{"formula": "tellurium dioxide", "sg": "Pbca", "xc": "a calculation of effective masses (r2SCAN on HSE06+D3's structure, without spin-orbit coupling)", "energy of the lowest opposite-spin conduction state above the conduction band minimum [eV]": 0.00, "splitting between the lowest and next conduction bands at the conduction band minimum [eV]": 0.60, "smallest separation ΔE_min to the next band for near-edge hole states [eV]": 0.00, "m_h* along the lightest direction [m_0]": 1.06, "largest principal effective mass of holes [m_0]": 3.88, "splitting between the spin-up and spin-down valence band maxima [eV]": 0.00}